First-principles data

- monoclinic Hf3Ni2Rh2As4 [Pm]: r²SCAN volume of the unit cell 181.8 Å³, number of formula units Z 1
- orthorhombic Ni2CuIn [Pmmn]: r²SCAN unit cell volume (Z = 2) 103.7 Å³
- orthorhombic Pd5Pt3Si [Imm2]: PBEsol volume of the conventional unit cell (Z = 2) 259.7 Å³, volume per atom 14.43 Å³
- face-centered cubic gold: LDA unit cell volume (4 atoms) 66.62 Å³
- hexagonal Sr3Ru2MnO9 [P63mc]: PBE+U unit cell volume (30 atoms) 390.0 Å³
- orthorhombic Na2PbI4 [Cmmm]: PET-OMat-S (machine-learned potential) cell volume V 570.0 Å³, number of atoms in the cell 14, volume per atom 40.72 Å³
- Y3Co2 [P-3m1]: PET-OMat-S (machine-learned potential) unit cell volume (Z = 1) 110.3 Å³
- tetragonal Mg2ZnO3 [I4/mmm]: r²SCAN volume of the unit cell (12 atoms) 113.4 Å³
- alpha-beryllium chloride: r²SCAN+D3(BJ) conventional cell volume 259.1 Å³, number of atoms in the cell 12
- orthorhombic AgHgSBr [P212121]: r²SCAN+rVV10 unit-cell volume 415.7 Å³, number of formula units Z 4, volume per atom 25.98 Å³
- Nb3V5Pt [Imm2]: PBEsol cell volume V 264.8 Å³, number of atoms in the cell 18, volume per atom 14.71 Å³
- trigonal ZrVO4 [P-3m1]: PBE+D3(BJ) cell volume 75.89 Å³, number of atoms in the cell 6